We ran the Boltzmann equation for a metal (r²SCAN, scaled by Ziman's formula, with PBEsol's spin-orbit correction) on HfGe2 [P6222] and found that its Ziman resistivity ρe-ph at T = 77 K is 3.22 micro-ohm cm.